Simulation summary

formula	space group	system	method	magnetic-ion character at the poorer band edge in DMFT, set to 0 if gapless or if a wide band determines the gap [%]
CoPdGa2	Fm-3m	double counting: fixed, bands: pbesol, kelvin: 600	PBEsol+DMFT at 600 K with a fixed double counting	0.00
rhombohedral TiCr3Cu2S8	No. 166	-	PBEsol+DMFT at 600 K with a fixed double counting	0.00